DFT results

[r2SCAN+rVV10 shifted to the HSE06 gap] orthorhombic ordered RaSe0.25S0.75 (space group Cmmm): n(0) = 2.11, high-frequency dielectric constant = 4.43, real refractive index (589 nm) = 2.20, birefringence in the long-wavelength limit = 0.001, birefringence Δn at 589 nm = 0.001, constringence = 14
[HSE06] triclinic Zr3CuAu2Ga3Sn3 (space group P-1): atomic volume = 19 Å3/atom
[r2SCAN] hexagonal Ca3PtSn3Ge2 (space group P-62m): bandwidth of hyperbolic dispersion = 0.00 eV, mean imaginary part of the interband dielectric function from 800 to 2500 nm = 25
[r2SCAN] YRu2Ge2 (space group I4/mmm), (101) surface, ending in half a plane of Y over Ru: specific surface energy = 2.1 J/m^2
[r2SCAN+U+rVV10] monoclinic copper(II) hexafluorotitanate (space group P2/c): atomic volume = 12 Å3/atom
[r2SCAN + SOC] half-Heusler TiPtSn (space group F-43m) (remark: The undoped crystal's own electrons and holes change the coefficient by 10 μV/K or more up to 10¹⁸ per cm³ at 600 K and up to 10¹⁹ at 900 K, and the second set's often at heavier doping and lower temperature too. Those values hang on the gap, and on giving electrons and holes the same relaxation time): intrinsic σ/τ at 600 K = 0.0029 ×10¹⁸ per Ω m s, intrinsic σ/τ at 900 K = 0.091 ×10¹⁸ per Ω m s
[r2SCAN] orthorhombic Sr4MgSi2N6 (space group Fddd), at a temperature of 300 K: frequency at 50% cumulative lattice thermal conductivity for 100 nm grains = 123 cm^-1, frequency at 90% cumulative lattice thermal conductivity for 100 nm grains = 384 cm^-1
[r2SCAN+rVV10] amorphous Ta75La19Zn6 oxide (remark: a learned potential made the glass; this method failed its lab check; its conductivities tend to be low): kAF (T = 300 K) = 0.658 W/(m·K), Dth at 300 K = 0.295 mm²/s
[r2SCAN+rVV10] monoclinic KTlGe2Cl6 (space group C2/c): E_hull = 34 meV/atom, E_coh per atom = 3.22 eV per atom, density = 3.46 g/cm^3, formation energy per atom including spin-orbit coupling = -1.269 eV per atom
[HSE06] CoRuS4 (space group P21/c): calculated minimum vertical gap between the valence and conduction bands = 1.17 eV
[HSE06 + SOC] C9H9Br2CuN2 (space group C2/m), holes (remark: The holes are so heavy that they may hop rather than move in bands, which the calculation assumes): Seebeck coefficient at 600 K and a carrier concentration of 1e+18 cm⁻³ = 800 uV/K, Seebeck coefficient at 600 K and a carrier concentration of 1e+19 cm⁻³ = 603 uV/K, Seebeck coefficient at 600 K and a carrier concentration of 1e+20 cm⁻³ = 405 uV/K, Seebeck coefficient at 600 K and a carrier concentration of 1e+21 cm⁻³ = 213 uV/K
[r2SCAN] monoclinic Y2IrZn (space group P21/m): worst-axis resistivity scaling figure of merit ρ0 × λ = 28.5 ×10⁻¹⁶ Ω m²
[r2SCAN+rVV10] tetragonal FeCoS2 (space group P-4m2), fixed MnCoS2 cell: lowest optical phonon frequency at Γ (imaginary shown as negative) = 237.3 cm^-1
[r2SCAN] Li2RhNpO6 (space group P21/c): spin polarization of the density of states at the Fermi level = -100 %
[r2SCAN with HSE06 band edges] amorphous ZrO2/CoRu interface (remark: a learned potential made the glass; doubtful): hole barrier height = 3.39 eV
[r2SCAN] hexagonal Mg14GaSb (space group P-6m2): magnitude of e²qQ/h at the Sb site = 106 MHz, max. NQR freq. (Sb) = 31.7 MHz
[r2SCAN] tetragonal Mn3CoAs2 (space group P-4m2): intraband plasma frequency = 2.20 eV, r.m.s. Fermi speed = 3.08 ×10⁵ m/s, ρ0λ product = 32.8 ×10⁻¹⁶ Ω m², min. plasma freq. = 0.69 eV, maximum plasma frequency = 2.64 eV, best-axis ρλ = 23.0 ×10⁻¹⁶ Ω m²
[LAK] MoRh (space group P-6m2): calculated E_gap = 0.0 eV; vs expt.: MoRh (phase not stated): band gap 0 eV (a metal, no gap)
[r2SCAN] hexagonal hafnium(III) nitride (space group P63/mmc): lightness in the CIE L*a*b* color space = 67, a* coordinate in CIELAB color space = 14, b* value = 13, CIELAB chroma C* = 19
[r2SCAN+rVV10] NiAl(110) on ζ-Fe2N-structured W2C(101): ideal work of separation (W_sep) = 3.31 J/m^2, work of adhesion (capped at twice the metal surface energy) = 3.31 J/m^2, interface spacing = 1.93 Å
[r2SCAN] xifengite (Fe5Si3): reflectance at 450 nm = 44 %, reflectance at 550 nm = 49 %, reflectance at 633 nm = 51 %, reflectance at 650 nm = 51 %
[PBEsol] AuCu3-type TmIn3: formation enthalpy = -0.4 eV per atom
[r2SCAN+U shifted to the HSE06 gap] orthorhombic K2InMoF6 (space group Pmmn): threshold energy for direct absorption of 1 per micrometer = 3.58 eV, calculated absorption threshold measured from the band-gap energy = 0.10 eV, threshold energy for direct absorption of 10 per micrometer = 4.12 eV, direct contribution to the absorption coefficient at 589 nm = 0.00 per μm, ideal solar cell efficiency for a 0.5 μm thick absorber with direct absorption only = 0.9 %
[r2SCAN+rVV10] triclinic C16H12Cl3FeN2O2 (space group P-1): mean Bader effective charge QB of N = -1.31 e, mean Bader effective charge QB of H = 0.07 e, mean Bader effective charge QB of Fe = 1.77 e, mean Bader effective charge QB of C = 0.22 e, mean Bader effective charge QB of O = -1.23 e, mean Bader effective charge QB of Cl = -0.39 e
[r2SCAN] orthorhombic Ca3Ag3In8 (space group Immm): formation enthalpy = -0.4 eV per atom
[r2SCAN] AgCuZrS3 (space group Cmcm): low-frequency dielectric constant = 102
[r2SCAN with the coupling to phonons] Ca3RhGa3 (space group Imm2), spin-orbit: if heavy: r2SCAN electronic specific heat coefficient γ, including any spin-orbit correction = 12.82 mJ/(mol K²)
[r2SCAN + SOC] tetragonal Al2GeTe4 (space group I-4) (remark: The undoped crystal's own electrons and holes change the coefficient by 10 μV/K or more up to 10¹⁸ per cm³ at 600 K and up to 10¹⁹ at 900 K, and the second set's often at heavier doping and lower temperature too. Those values hang on the gap, and on giving electrons and holes the same relaxation time. r2SCAN usually makes a gap too narrow. HSE06 gives these bands a gap of 0.88 eV): undoped a-axis Seebeck coefficient at 600 K = 87 uV/K, undoped a-axis Seebeck coefficient at 900 K = 54 uV/K, c-axis Seebeck coefficient αc (undoped, T = 300 K) = 177 uV/K, c-axis Seebeck coefficient αc (undoped, T = 600 K) = 76 uV/K, c-axis Seebeck coefficient αc (undoped, T = 900 K) = 53 uV/K
[r2SCAN with HSE06 band edges] orthorhombic ordered Mg0.75Hg0.25O (space group Cmmm), substitutional Al on the Mg site, lattice site 2a (0 0 0), host decomposition products as atomic reservoirs: ΔEf(q = +1) with the Fermi energy at the VBM = -1.04 eV, ΔEf(q = 0) with the Fermi energy at the VBM = 1.10 eV
[r2SCAN] YZrSi2 (space group Amm2): mean Bader effective charge QB of Y = 1.51 e, mean Bader effective charge QB of Zr = 1.27 e, mean Bader effective charge QB of Si = -1.39 e
[r2SCAN+U] monoclinic K3Ce2EuO6 (space group C2/m): intraband plasma frequency = 0.26 eV, r.m.s. Fermi speed = 0.17 ×10⁵ m/s, ρ0λ product = 155 ×10⁻¹⁶ Ω m², min. plasma freq. = 0.11 eV, maximum plasma frequency = 0.32 eV, best-axis ρλ = 108 ×10⁻¹⁶ Ω m²
[r2SCAN] orthorhombic Na3Y(CO3)3 (space group Ama2), (010) surface, outermost layer 2 O, subsurface 2 O and 2 O, from the bulk band edges: surface ionization energy = 7.3 eV